DFT results

Calculations on a defect pair of a silicon vacancy and an oxygen interstitial in Si with HSE06 (remark: shallow levels aren't counted) yield a highest stable charge of 1 e and a lowest stable charge of -1 e. With HSE06 + spin-orbit coupling, we obtain for Zn0.1875Mg0.8125S0.75Te0.25/Hg0.0625Mg0.9375S on GaAs(001) an electron barrier from the first layer into the second of -0.307 eV, a hole barrier from the first layer into the second of 1.318 eV, a calculated first layer's gap of 2.798 eV and a calculated second layer's gap of 3.809 eV. Calculations on tetragonal ZrCo3Al2 (P4/mmm) with PBEsol+DMFT yield a largest lasting moment of a d shell in the paramagnet of 0.187 μB, a largest instantaneous moment of a d shell of 1.404 μB and a mass enhancement of the quasiparticles of 1.355. With LDA, we obtain for monoclinic ordered GaI0.5Br0.5 (C2/m) a calculated smallest direct gap of 0.205 eV. Calculations on rhombohedral Ti2Pt2GeSi (R3m) (-2.25% uniaxial strain along [0001]) with evGW@r2SCAN yield a calculated smallest direct gap of 1.973 eV. With r2SCAN, from the optical spectrum, we obtain for monoclinic FeCo6 (C2/m) a plasma energy of the free electrons of 7.63 eV. With r2SCAN, we obtain for InGa4 (Fmmm) a permittivity at 633 nm (ε1) of -53 and a permittivity at 633 nm (ε2) of 22. Calculations on Cr2Ru3Sn (P4/mmm) with BEEF-vdW (remark: doubtful: it includes the strain energy of another functional's geometry) yield an energy of formation of 0.16 eV per atom. Calculations on trigonal Ga6N3PAs2 (P31m) with PBEsol yield a lowest optical phonon at the zone centre (negative if imaginary) of 76.23 cm⁻¹. With r2SCAN+U+rVV10 shifted to the HSE06 gap, we obtain for triclinic KTiBr4 (P-1) a refractive index at long wavelengths of 1.89, an electronic permittivity of 3.57, a refractive index at 589 nm of 1.96, a birefringence at long wavelengths of 0.159, a birefringence at 589 nm of 0.205 and a Abbe number of 15. With r2SCAN, we obtain for tetragonal SrY3In4 (P4/mmm) a nearest neighbours (Y–In) of 3.26 Å and a nearest neighbours (Sr–In) of 3.36 Å. Calculations on hexagonal Ti2MnAl3 (P63/mmc) with r2SCAN yield an electrons per atom (filled shells, Ti 3d) of 2.9, a band centre from the Fermi level (filled shells, Ti 3d) of -1.21 eV, an electrons per atom (filled shells, Mn 3d) of 5.7, a band centre from the Fermi level (filled shells, Mn 3d) of -2.51 eV, an electrons per atom (filled shells, Al 3p) of 2.6 and a band centre from the Fermi level (filled shells, Al 3p) of -3.33 eV. With r2SCAN, we obtain for monoclinic KYP2O6 (C2/c) an energy above hull of 103 meV/atom, a cohesive energy of 5.64 eV/atom and a density of 2.78 g/cm³. With r2SCAN + spin-orbit coupling, we obtain for hole carriers in trigonal MgAs2O6 (P-31m) a Seebeck coefficient at 600 K (doping 1e+18 per cm³) of 879 μV/K, a Seebeck coefficient at 600 K (doping 1e+19 per cm³) of 681 μV/K, a Seebeck coefficient at 600 K (doping 1e+20 per cm³) of 483 μV/K and a Seebeck coefficient at 600 K (doping 1e+21 per cm³) of 286 μV/K. With r2SCAN, we obtain for cubic Nb6PdAu (Pm-3) a states at the Fermi level of 1.39 per eV per atom. Calculations on pyrargyrite Ag3SbS3 (R3c) with r2SCAN+rVV10 yield a highest mode slope of 0.3 cm-1/GPa, a highest mode Gruneisen parameter of 0.03, a least Gruneisen parameter of modes from 50 cm-1 of -0.02 and a bulk modulus of 36 GPa.